Calculated properties

## MnFe2Co (P-6m2)
r2SCAN results
remark: doubtful
volume of the unit cell (4 atoms): 49.70 Å³

## PdPtGeSi (P21/m)
PBEsol results
volume of the unit cell: 123.2 Å³
number of atoms in the cell: 8
volume per atom: 15.40 Å³

## CuLi3O2 (Ibam)
r2SCAN results
volume of the unit cell: 219.8 Å³
number of formula units Z: 4

## chalcopyrite ZnSiP2 (I-42d)
PBEsol results
volume of the unit cell: 299.4 Å³
number of formula units Z: 4

## CsIF (I4/mmm)
PBEsol+D3 results
volume of the unit cell: 392.4 Å³
number of formula units Z: 4

## CuCsH2F8 (C2/m)
r2SCAN results
volume of the unit cell: 367.7 Å³
number of atoms in the cell: 24

## CaScLi2Ga2 (P-3m1)
MACE-MPA-0 (machine-learned potential) results
volume of the unit cell (Z = 1): 126.1 Å³
volume per atom: 21.02 Å³

## Nb2W2C3 (C2/m)
PBEsol results
volume of the unit cell: 164.5 Å³
number of atoms in the cell: 14

## AlBN2 (Cmm2)
rev-vdW-DF2 results
volume of the unit cell (8 atoms): 93.88 Å³

## Al18AsN17 (I-42d)
r2SCAN results
volume of the unit cell: 1574 Å³
number of formula units Z: 4
volume per atom: 10.93 Å³

## TiVSi (F-43m)
SevenNet-l3i5 (machine-learned potential) results
volume of the unit cell: 210.6 Å³
number of formula units Z: 4

## ZnSc3O (Pm-3m)
PBEsol results
volume of the unit cell: 80.15 Å³
number of formula units Z: 1